First-principles data

CaZnSe$_2$ in R$\bar{3}$m, rhombohedral | SG4 | atomic volume 21.6 Å^3/atom